a learned potential, harmonic, on a structure that the potential relaxed and DFT didn't predicts that Ag2MnGeSe4 in I-4 has an upper-to-lower edge frequency ratio of the lowest phonon band gap (machine-learning potential, 1 if no gap) of 1.07, a zero-point vibrational energy (ZPVE) from a machine-learning interatomic potential of 26.2 meV per atom and a vibrational entropy at 298 K by a learned potential of 332.0 J/(mol K).
r2SCAN predicts that AlScTeO$_6$ in P-31c, trigonal has a vibrational entropy at 50 K of 3.6 J/(mol K), a vibrational entropy at 100 K of 20.7 J/(mol K), a vibrational entropy at 200 K of 72.9 J/(mol K), a vibrational entropy at 298 K of 126.9 J/(mol K), a vibrational entropy at 600 K of 253.8 J/(mol K) and a vibrational entropy at 1000 K of 361.8 J/(mol K).
r2SCAN predicts that Zn$_2$Ni$_6$La$_3$ in Im-3m, cubic has an energy above the convex hull of 26 meV per atom, a cohesive energy of the solid of 4.19 eV/atom, a DOS(E$_F$) of 0.57 per eV per atom, a Sommerfeld constant without mass enhancement of 14.9 mJ/(mol K²) and a theoretical density of 7.97 g cm⁻³.
r2SCAN+U gives Mn$_3$Mg$_2$O$_8$ in C2/m, monoclinic a vibrational entropy at 50 K of 5 J/(mol K), a vibrational entropy at 100 K of 27 J/(mol K), a vibrational entropy at 200 K of 101 J/(mol K), a vibrational entropy at 298 K of 181 J/(mol K), a vibrational entropy at 600 K of 367 J/(mol K) and a vibrational entropy at 1000 K of 523 J/(mol K).
r2SCAN gives La4RhZn in F-43m an energy above the convex hull of 19 meV per atom, a cohesive energy of the solid of 4.19 eV/atom, a DOS(E$_F$) of 0.76 per eV per atom, a Sommerfeld constant without mass enhancement of 10.74 mJ/(mol K²) and a theoretical density of 6.89 g cm⁻³.
PBEsol+DMFT gives ZrV$_4$S$_{10}$ in P-3m1, trigonal a γ of 71.88 mJ/(mol K²).
r2SCAN predicts that Yb5Re2O12 in C2/m has an energy above the convex hull of 0.0 meV per atom, a cohesive energy of the solid of 6.04 eV/atom, a DOS(E$_F$) of 0.56 per eV per atom, a Sommerfeld constant without mass enhancement of 24.9 mJ/(mol K²), a theoretical density of 9.81 g cm⁻³ and a heat of formation with spin-orbit effects included of -2.945 eV/atom.
r2SCAN predicts that MgNiPt2 in Cmmm has an energy above the convex hull of 41 meV per atom, a cohesive energy of the solid of 4.93 eV/atom, a DOS(E$_F$) of 0.59 per eV per atom, a Sommerfeld constant without mass enhancement of 5.52 mJ/(mol K²), a theoretical density of 13.93 g cm⁻³ and a heat of formation with spin-orbit effects included of -0.477 eV/atom.
PBEsol+DMFT gives Ga$_2$NiRh$_3$ in P-3m1, trigonal (sheared by +0.75% between the [0001] and [11-20] axes) a γ of 26.904 mJ/(mol K²).
r2SCAN predicts that SnCuZr in Pnma, orthorhombic has an energy above the convex hull of 0.0 meV per atom, a cohesive energy of the solid of 4.71 eV/atom, a DOS(E$_F$) of 0.38 per eV per atom, a Sommerfeld constant without mass enhancement of 2.73 mJ/(mol K²), a theoretical density of 8.12 g cm⁻³ and a heat of formation with spin-orbit effects included of -0.433 eV/atom.
r2SCAN gives Pt$_4$PdCr in Pmmm, orthorhombic an energy above the convex hull of 46 meV per atom, a cohesive energy of the solid of 5.25 eV/atom, a DOS(E$_F$) of 1.28 per eV per atom, a Sommerfeld constant without mass enhancement of 18.18 mJ/(mol K²), a theoretical density of 17.43 g cm⁻³ and a heat of formation with spin-orbit effects included of -0.192 eV/atom.
r2SCAN predicts that Zn$_8$Fe$_4$Sc in I4/mmm, tetragonal has an energy above the convex hull of 94 meV per atom, a cohesive energy of the solid of 2.71 eV/atom, a DOS(E$_F$) of 0.59 per eV per atom, a Sommerfeld constant without mass enhancement of 17.9 mJ/(mol K²) and a theoretical density of 7.10 g cm⁻³.
r2SCAN gives AlNi$_4$Mg$_3$La$_{16}$ in R3m, rhombohedral an energy above the convex hull of 9 meV per atom, a cohesive energy of the solid of 3.95 eV/atom, a DOS(E$_F$) of 1.06 per eV per atom, a Sommerfeld constant without mass enhancement of 60.2 mJ/(mol K²) and a theoretical density of 5.91 g cm⁻³.
r2SCAN gives Ni$_2$ThLa in P2$_1$/m, monoclinic an energy above the convex hull of 0.0 meV per atom, a cohesive energy of the solid of 5.14 eV/atom, a DOS(E$_F$) of 0.75 per eV per atom, a Sommerfeld constant without mass enhancement of 7.12 mJ/(mol K²), a theoretical density of 9.13 g cm⁻³ and a heat of formation with spin-orbit effects included of -0.364 eV/atom.
r2SCAN predicts that Mo$_4$TiHf in F-43m, cubic has an energy above the convex hull of 80 meV per atom, a cohesive energy of the solid of 5.67 eV/atom, a DOS(E$_F$) of 0.50 per eV per atom, a Sommerfeld constant without mass enhancement of 7.02 mJ/(mol K²), a theoretical density of 9.71 g cm⁻³ and a heat of formation with spin-orbit effects included of -0.077 eV/atom.
r2SCAN predicts that WMo3 in R-3m has a vibrational entropy at 50 K of 5.6 J/(mol K), a vibrational entropy at 100 K of 30.8 J/(mol K), a vibrational entropy at 200 K of 81.2 J/(mol K), a vibrational entropy at 298 K of 116.8 J/(mol K), a vibrational entropy at 600 K of 184.0 J/(mol K) and a vibrational entropy at 1000 K of 234.4 J/(mol K).